Computed values

1. Fe3Pt intermetallic in #139: r²SCAN nearest neighbours (Fe–Fe) 2.57 Å, nearest neighbours (Fe–Pt) 2.57 Å
2. strontium samarium rhodium oxide Sr3SmRhO6 in #167: r²SCAN nearest neighbours (Rh–O) 2.09 Å, nearest neighbours (Sm–O) 2.33 Å, nearest neighbours (Sr–O) 2.55 Å
3. monoclinic Rb2KYF6: r²SCAN nearest neighbours (Y–F) 2.17 Å, nearest neighbours (K–F) 2.59 Å, nearest neighbours (Rb–F) 2.80 Å
4. titanium nickel silicide Ti3NiSi3 in #12: r²SCAN nearest neighbours (Ni–Si) 2.19 Å, nearest neighbours (Si–Si) 2.37 Å, nearest neighbours (Ti–Si) 2.56 Å
5. Ba3CaIr2O9 in C2/c: r²SCAN nearest neighbours (Ir–O) 1.92 Å, nearest neighbours (Ca–O) 2.24 Å, nearest neighbours (Ba–O) 2.93 Å
6. K2AgPu3O12 in C2/m: r²SCAN nearest neighbours (Pu–O) 1.77 Å, nearest neighbours (Ag–O) 2.39 Å, nearest neighbours (K–O) 2.62 Å
7. ordered Sr0.5Ca0.5Y2S4 in #160: r2SCAN+rVV10 nearest neighbours (Y–S) 2.61 Å, nearest neighbours (Ca–S) 2.67 Å, nearest neighbours (Sr–S) 2.89 Å
8. Mg6Ni5 intermetallic in #71: r²SCAN nearest neighbours (Mg–Ni) 2.56 Å
9. Y6Ag5Sn in Immm: r²SCAN nearest neighbours (Y–Ag) 3.09 Å, nearest neighbours (Y–Sn) 3.19 Å
10. rubidium nickel palladium sulfide Rb2NiPd2S4 in #69: r²SCAN nearest neighbours (Ni–S) 2.21 Å, nearest neighbours (Pd–S) 2.36 Å, nearest neighbours (Rb–S) 3.54 Å
11. strontium gold antimonide Sr8AuSb5 in #82: r2SCAN+rVV10 nearest neighbours (Sr–Sb) 3.27 Å, nearest neighbours (Sr–Au) 3.36 Å
12. C32H24Br4N8O10Zn in P-1: r2SCAN+rVV10 nearest neighbours (O–H) 0.97 Å, nearest neighbours (C–H) 1.08 Å, nearest neighbours (C–O) 1.24 Å, nearest neighbours (C–N) 1.30 Å, nearest neighbours (C–C) 1.38 Å, nearest neighbours (C–Br) 1.89 Å